Computed values

Crystal & Symmetry & Case & Theory & Remark & Surface energy γ [J m-2] \\
\hline
(010) Ho3GaO6 surface & Cmc21, No. 36 & terminated by 2 O, with O beneath & r2SCAN & - & 1.95 \\
(100) tetragonal HfO2 surface & - & 8.9-Å-thick slab & optB88-vdW & doubtful: it includes the strain energy of another functional's geometry & 1.89 \\
(100) Zr3Ta2C5 surface & C2/m, No. 12 & 9.3-Å-thick slab & AM05 & doubtful: it includes the strain energy of another functional's geometry & 4.39 \\
(001) Y2Sc2Zr2BeB11 surface & Pm, No. 6 & - & r2SCAN & - & 2.54 \\
AlO(NO3) & P61, No. 169 & (11-20) face & r2SCAN & - & 0.33 \\
(10-1) Pb2O3 surface & P21/c, No. 14 & O-terminated, with O and O beneath & r2SCAN & - & 0.56 \\
(211) RhIrTeO6 surface & P42nm, No. 102 & - & r2SCAN & - & 1.10 \\
PrAl2Si2 & P-3m1 & (0001) surface & r2SCAN & - & 0.89 \\
(10-13) VCo3Pd2 surface & P-62m, No. 189 & - & r2SCAN & - & 2.01 \\
(001) Au5Zn2 surface & C2/c, No. 15 & 11.0-Å-thick slab & r2SCAN+SOC & doubtful: it includes the strain energy of another functional's geometry & 0.93 \\
(10-13) LiSiB surface & P63mc, No. 186 & - & r2SCAN & may be polar & 1.56 \\
(001) CaMgCl4 surface & I41/a, No. 88 & - & r2SCAN+rVV10 & - & 0.32 \\